Simulation summary

Compound	Space group	Functional	Result
trigonal Cs3KCd2F9	No. 164	r²SCAN	nearest-neighbour Cd–F distance 2.14 angstrom; nearest-neighbour K–F distance 2.51 angstrom; nearest-neighbour Cs–F distance 3.16 angstrom
monoclinic CuMg(SeO3)2	No. 12	r²SCAN	nearest-neighbour Se–O distance 1.63 angstrom; nearest-neighbour Cu–O distance 1.94 angstrom; nearest-neighbour Mg–O distance 2.03 angstrom
orthorhombic K5VO4F2	No. 38	r²SCAN	nearest-neighbour V–O distance 1.72 angstrom; nearest-neighbour K–O distance 2.58 angstrom; nearest-neighbour K–F distance 2.59 angstrom
cubic YScZn4	No. 216	r²SCAN	d_NN(Zn–Zn) 2.65 angstrom; nearest-neighbour Sc–Zn distance 3.12 angstrom; nearest-neighbour Y–Zn distance 3.12 angstrom
CrIrTe4	C2/m	r2SCAN+rVV10	nearest-neighbour Ir–Te distance 2.66 angstrom; nearest-neighbour Cr–Te distance 2.70 angstrom
monoclinic YPdGe3	No. 10	r²SCAN	nearest-neighbour Pd–Ge distance 2.41 angstrom; d_NN(Ge–Ge) 2.47 angstrom; nearest-neighbour Y–Ge distance 3.13 angstrom
rhombohedral ThPtAl4Ge2	No. 166	r²SCAN	nearest-neighbour Pt–Al distance 2.50 angstrom; nearest-neighbour Al–Ge distance 2.60 angstrom; nearest-neighbour Th–Ge distance 3.04 angstrom
triclinic Cu3Au3Zn8	No. 2	r²SCAN	nearest-neighbour Cu–Zn distance 2.41 angstrom; d_NN(Zn–Zn) 2.45 angstrom; nearest-neighbour Au–Zn distance 2.56 angstrom; nearest-neighbour Cu–Au distance 2.61 angstrom
orthorhombic FeCo6Al5	No. 65	r²SCAN	nearest-neighbour Fe–Co distance 2.44 angstrom; nearest-neighbour Co–Al distance 2.45 angstrom
Tl3Mg2PaSe6	C2/m	r2SCAN+rVV10	nearest-neighbour Mg–Se distance 2.77 angstrom; nearest-neighbour Pa–Se distance 2.78 angstrom; nearest-neighbour Tl–Se distance 3.27 angstrom
monoclinic Ca3Rh2As4	No. 12	r²SCAN	nearest-neighbour Rh–As distance 2.43 angstrom; nearest-neighbour Ca–As distance 2.98 angstrom
tetragonal Ti2CoPt2CuZn2	No. 115	r²SCAN	nearest-neighbour Ti–Co distance 2.61 angstrom; nearest-neighbour Ti–Pt distance 2.61 angstrom; nearest-neighbour Cu–Zn distance 2.63 angstrom; nearest-neighbour Pt–Zn distance 2.63 angstrom